DFT results

* Al3NPSb [P3m1]: r²SCAN unit cell volume (6 atoms) 116.2 Å³
* AlAsGa3Sb3 [Cm, #8]: r²SCAN unit cell volume 439.0 Å³, number of atoms in the cell 16
* Bi2Cu2Se5 [P6_3/mmc, #194]: r²SCAN+rVV10 unit cell volume (Z = 2) 442.3 Å³
* Mo4S5Se5W [Cm, #8]: r²SCAN+D3(BJ) unit cell volume 576.7 Å³, number of atoms in the cell 30